{"formula": "Ca₇Ni₄Si₁₃ (calcium nickel silicide)", "sg": "P4/m", "xc": "DFT (r2SCAN)", "absorption cross section per particle volume (C_abs/V) for a small sphere immersed in water, 400 to 700 nm [μm²/μm³]": 14, "absorption cross section per particle volume (C_abs/V) for a small sphere immersed in water, 700 to 1350 nm [μm²/μm³]": 5.2}
{"formula": "intermetallic Y₄AuZn", "sg": "P4/mmm", "case": "+1.2% isotropic strain within the (001) plane", "xc": "DFT (PBEsol)", "V/N [Å³ per atom]": 25.6}
{"formula": "LiSnCl₃ (lithium tin chloride)", "sg": "R3c", "xc": "r2SCAN+rVV10 shifted to the HSE06 gap", "photon energy at which the direct absorption coefficient reaches 1 μm⁻¹ [eV]": 4.66, "calculated onset–gap separation (E_onset − E_gap) [eV]": 0.06, "photon energy at which the direct absorption coefficient reaches 10 μm⁻¹ [eV]": 4.70, "direct absorption coefficient at 589 nm [per μm]": 0.00, "ideal solar cell efficiency for a 0.5 μm thick absorber with direct absorption only [%]": 0.0}
{"formula": "KMn2O(HPO4)(PO4)", "sg": "P21/m", "xc": "r2SCAN+U", "average Bader charge of K [e]": 0.88, "average Bader charge of Mn [e]": 1.92, "average Bader charge of H [e]": 0.66, "average Bader charge of P [e]": 3.88, "average Bader charge of O [e]": -1.46}
{"formula": "SbF₅", "sg": "C2/c", "case": "(100) slab, F termination above F and SbF", "xc": "r2SCAN+rVV10", "mean in-plane tensile surface stress [N/m]": 0.0}
{"formula": "AlS (aluminum sulfide)", "sg": "C2/m", "xc": "r2SCAN+SOC", "r2SCAN gap with SOC [eV]": 1.68}
{"formula": "SrCrSi", "sg": "P4/nmm", "xc": "DFT (r2SCAN)", "E_f [eV atom⁻¹]": -0.28}
{"formula": "PdZnIn", "sg": "Cmcm", "xc": "DFT (r2SCAN)", "interband ε2 at 3 eV": 12, "interband ε2 at 5 eV": 6.5}